Calculated properties

Sc₂PbZrO₆ (space group R3), neutral native Pb interstitial (Pbᵢ), 30-atom supercell, referenced to the pure elements by r2SCAN → E_f 6.2 eV
LaRu₃B₂ (space group P6/mmm) by r2SCAN → vibrational free energy F_vib at T = 50 K 46 meV atom⁻¹, vibrational free energy F_vib at T = 100 K 43 meV atom⁻¹, vibrational free energy F_vib at T = 200 K 28 meV atom⁻¹, vibrational free energy F_vib at T = 298 K 3 meV atom⁻¹, vibrational free energy F_vib at T = 600 K -111 meV atom⁻¹, vibrational free energy F_vib at T = 1000 K -321 meV atom⁻¹
Pm-3m RuAl(100) on R-3m NaLuS2(10-14), fit 2 by r2SCAN+rVV10 → shortest nearest-neighbor distance across the interface 2.33 Å, interface dipole barrier 0.848 eV
C₂₈H₂₆N₂O₄Ti (space group C2) by HSE06 → calculated minimum direct band gap 2.83 eV, bandgap calculated with spin–orbit coupling (SOC) 2.79 eV
Li₂HgO₂ (space group I4/mmm) by r2SCAN → energy above the convex hull 121 meV atom⁻¹, cohesion energy 3.22 eV per atom, crystal density 7.09 g/cm3, E_form (SOC) -1.372 eV per atom
NbVW₆ (space group Cmmm) by r2SCAN → shear modulus 128 GPa, elastic modulus (E) 334 GPa, lateral contraction ratio ν 0.31, crystal density 16.4 g/cm3, B 286 GPa, universal anisotropic index 0.11
NaMn₂AcF₈ (space group I4̄) by r2SCAN+U → avg. Bader vol. (Na) 8.5 Å3, avg. Bader vol. (Mn) 10.9 Å3, avg. Bader vol. (Ac) 20.6 Å3, avg. Bader vol. (F) 15.3 Å3
GeSi9C10 (space group P3m1), temperature: 300 by r2SCAN → largest principal value of the r2SCAN BTE lattice thermal conductivity tensor at 300 K 276.47 W/(m K), Tr(κ_L)/3 of the isotopically pure material at 300 K (BTE, r2SCAN functional) 275.31 W/(m K), τ_4ph⁻¹/τ_tot⁻¹ for heat-carrying modes (r2SCAN-BTE, T = 300 K) 1.0 %, cutoff MFP giving half of the total lattice thermal conductivity at 300 K by the BTE with the r2SCAN meta-GGA 420.2 nm, r2SCAN phonon thermal conductivity in the a direction at 300 K from Boltzmann transport theory 276.47 W/(m K), κ_L along b at 300 K (r2SCAN, phonon BTE) 276.47 W/(m K)